r2SCAN+rVV10 run on Cr₂S₃ (R-3c) finished: net magnetic moment μ = 1.20 μB per atom
DFT (PBEsol) run on Fe₄ZrHfSi₂ (P4/mmm) finished: net magnetic moment μ = 0.00 μB per atom
TASK run on NiPt₃ (P6₃/mmc), at 8 GPa finished: net magnetic moment μ = 0.40 μB per atom
r2SCAN+rVV10 run on NpAg₅Cl₁₂ (P-1) finished: net magnetic moment μ = 0.00 μB per atom